With DFT-r2SCAN, we obtain for the Cr-Mn-Co compound CrMn4Co3 (P4/mmm, no. 123) an E_above_hull of 46 meV per atom, a cohesive energy (E_coh) of 3.96 eV/atom, a density of states at the Fermi energy of 0.56 per eV per atom, a Sommerfeld constant without mass enhancement of 10.56 mJ/(mol K²) and a calculated density of 7.74 g/cm³.

Calculations on the Mn-Ni compound Mn3Ni (I4/mmm, no. 139) with DFT-r2SCAN yield an E_above_hull of 43 meV per atom, a cohesive energy (E_coh) of 3.69 eV/atom, a density of states at the Fermi energy of 0.59 per eV per atom, a Sommerfeld constant without mass enhancement of 5.52 mJ/(mol K²) and a calculated density of 6.95 g/cm³.